Computed values

[optB86b-vdW] NbPdTaTe6 (space group Cm): density of states within about 0.2 eV of the Fermi level = 0.306 states/eV per atom
[PBEsol with the coupling to phonons] H2LiPd (space group I4_1/amd): Sommerfeld coefficient γ = 1.06 mJ/(mol K²)
[r²SCAN] Fe5Al3B2 (space group P4/mbm): net magnetic moment = 0.00 μB/atom
[r²SCAN] AgAl3NaSi (space group P4/nmm): volume = 19.6 Å³/atom
[r²SCAN with HSE06 band edges] O6Sc3Y (space group P2_1/m), Sc vacancy (V_{Sc}), 2e (0.45, 0.25, 0.33), under optimal growth conditions for forming this defect (remark: further charges may be stable): formation energy with Fermi level at valence band top (charge +3) = 4.98 eV, formation energy with Fermi level at valence band top (charge +1) = 4.49 eV, formation energy with Fermi level at valence band top (charge 0) = 5.64 eV, formation energy with Fermi level at valence band top (charge -1) = 6.02 eV, formation energy with Fermi level at valence band top (charge -2) = 6.83 eV, formation energy with Fermi level at valence band top (charge -3) = 8.17 eV
[r²SCAN] double perovskite Ba2InNbO6, In(3d) photoemission peak, reference: indium, in space group 139: binding energy from the valence band top = 442.46 eV, binding energy shift = -1.44 eV, initial state part of the shift = -3.14 eV, screening part of the shift = 1.70 eV
[r²SCAN+rVV10] CaHI (space group P4/nmm), at 600 K: lattice thermal conductivity (a) = 2.3 W/(m K), lattice thermal conductivity (b) = 2.3 W/(m K), lattice thermal conductivity (c) = 0.42 W/(m K)
[r²SCAN+U] Cl6K2NpRb (space group P2_1/c): energy above hull = 38 meV/atom, density = 3.03 g/cm³
[GGA-PBEsol] CoNi6Si7 (space group P4/mmm), cell parameters taken from Ru6CoSi7: bulk modulus = 120 GPa
[r²SCAN] CaSc4 (space group I4/mmm): electrons per atom (filled shells, Sc 3d) = 1.9, band centre from the Fermi level (filled shells, Sc 3d) = -0.87 eV
[r²SCAN+rVV10] CrSe2Sn (space group P2_1/m): plasma frequency = 3.87 eV, rms Fermi velocity = 6.41 ×10⁵ m/s, resistivity times mean free path = 25.1 ×10⁻¹⁶ Ω m², lowest plasma frequency = 1.16 eV, highest plasma frequency = 5.03 eV, resistivity times mean free path along best axis = 14.9 ×10⁻¹⁶ Ω m²
[r²SCAN] F6LiSb (space group R-3): electron Frohlich coupling = 4.50, electron polaron binding = 273 meV, electron polaron mass = 3.1 m_e, mean longitudinal polar phonon = 57 meV
[r²SCAN+rVV10 with HSE06 band edges] O19Ta6Te2 (space group P6_3/m), substitutional Cl impurity at the O site (Cl_{O}), Wyckoff position 12i (0.06, 0.63, 0.56), at the chemical potential limit that most favours the defect: formation energy with Fermi level at valence band top (charge +1) = -1.35 eV, formation energy with Fermi level at valence band top (charge 0) = 1.99 eV, formation energy with Fermi level at valence band top (charge -1) = 4.79 eV
[r²SCAN+rVV10] CCl2F2 (space group Fdd2): elastic constant (C11) = 14.0 GPa, elastic constant (C12) = 4.5 GPa, elastic constant (C13) = 8.9 GPa, elastic constant (C22) = 14.3 GPa, elastic constant (C23) = 7.7 GPa, elastic constant (C33) = 12.0 GPa
[r²SCAN] GaLi4O6Os (space group C2): electrons per atom (filled shells, Ga 4s) = 0.5, band centre from the valence band top (filled shells, Ga 4s) = -6.56 eV, electrons per atom (filled shells, Ga 4p) = 0.7, band centre from the valence band top (filled shells, Ga 4p) = -5.11 eV, electrons per atom (filled shells, Os 5d) = 5.3, band centre from the valence band top (filled shells, Os 5d) = -4.31 eV
[HSE] SrCdGa4O8 (space group Imm2): calculated band gap = 3.95 eV
[r²SCAN+U] Fe2O5Pd (space group C2/c): elastic constant (C44) = 88.5 GPa, elastic constant (C55) = 82.4 GPa, elastic constant (C66) = 77.0 GPa, elastic constant (C15) = 33.1 GPa, elastic constant (C25) = 11.6 GPa, elastic constant (C35) = -10.3 GPa
[r²SCAN+rVV10] GeNbNi(1 0 0) (space group Pnma), slab thickness = 9.4 Å: surface energy = 3.02 J/m2
[r²SCAN] CaSnIrO6 (space group P-31c): elastic constant (C11) = 236 GPa, elastic constant (C12) = 119 GPa, elastic constant (C13) = 65.6 GPa, elastic constant (C33) = 100 GPa, elastic constant (C44) = 47.9 GPa, elastic constant (C15) = 9.9 GPa
[GGA-PBEsol] A15 Nb3Pt (space group Pm-3n), V substituting for Pt, 1 in 8: substitution energy = 1.19 eV
[r²SCAN+rVV10] Cl6LiPbY (space group P-31c): mean electron effective mass = 1.20 m_e
[rVV10] HfTaSe4 (space group P-3m1): formation energy = -0.97 eV/atom
[r²SCAN] BiO3Rh (space group Cmcm): elastic constant (C11) = 325 GPa, elastic constant (C12) = 87.5 GPa, elastic constant (C13) = 98.2 GPa, elastic constant (C22) = 204 GPa, elastic constant (C23) = 105 GPa, elastic constant (C33) = 284 GPa
[HSE] ordered Hf0.5Zr0.5O2 (space group Pc), complex formed by a substitutional La impurity at the Hf site and a substitutional Sr impurity at the Hf site (La_{Hf}–Sr_{Hf}), modeled as an ordered alloy (remark: the host may rearrange around La_Hf–Sr_Hf(+2); shallow levels aren't counted): highest stable charge = 2 e
[HSE] C15H10N2O (space group P-1): calculated band gap = 3.87 eV
[HISS] AlMoZn2 (space group P4/mmm), [100]–[001] shear strain: +1.5%: lowest optical phonon at the zone centre (negative if imaginary) = 175.3 cm⁻¹
[r²SCAN] InMg4Sr (space group Pmma): width of hyperbolic range = 0.00 eV, mean interband ε2 from 800 to 2500 nm = 38
[HSE06 + SOC] In0.25Al0.4375Ga0.3125N/In0.25Al0.75N (substrate: GaN(0001)): calculated first layer's gap = 2.881 eV, calculated second layer's gap = 3.569 eV
[r²SCAN] AlGaNbTi (space group Pmmm): lowest optical phonon at the zone centre (negative if imaginary) = 167.9 cm⁻¹
[r²SCAN] CuLa2Pt3 (space group Fmmm): mean Bader charge (La) = 1.69 e, mean Bader charge (Pt) = -1.08 e, mean Bader charge (Cu) = -0.16 e
[r²SCAN] Hf3O8Si (space group P-43m): elastic constant (C11) = 412 GPa, elastic constant (C12) = 174 GPa, elastic constant (C44) = 87.6 GPa
[r²SCAN] CaLiMgN3Si (space group C2/m), temp. 600 K: median free path (heat carriers) = 3.8 nm, median speed (heat carriers) = 4.3 km/s, median lifetime (heat carriers) = 0.89 ps